Computed values

Calculations on Sr on a lattice site in diamond-cubic germanium (optimal growth conditions for forming the defect) with r2SCAN with HSE06 band edges (remark: further charges may be stable) yield an energy of formation for net charge -1 with the electron chemical potential at the VBM of 3.88 eV and an energy of formation for net charge -2 with the electron chemical potential at the VBM of 4.76 eV. Calculations on rhombohedral ordered IrAsTe0.25Se0.75 (R3) with PET-OMAD-S (machine-learned potential) (remark: without LO-TO splitting) yield a highest phonon wavenumber at q = 0 (without LO–TO splitting) of 267 cm^-1.